{"formula": "Pd₈AgSi₂", "sg": "Immm", "xc": "r2SCAN meta-GGA", "4d-projected electron count per Pd site in the occupied bands": 9.3, "occupied Pd 4d band centre relative to EF [eV]": -2.88, "4d-projected electron count per Ag site in the occupied bands": 9.8, "occupied Ag 4d band centre relative to EF [eV]": -4.43, "3p-projected electron count per Si site in the occupied bands": 2.6, "occupied Si 3p band centre relative to EF [eV]": -4.49}
{"formula": "Ti₄CoGe", "sg": "P4/mcc", "xc": "r2SCAN meta-GGA", "net magnetic moment μ [μB per atom]": 0.00}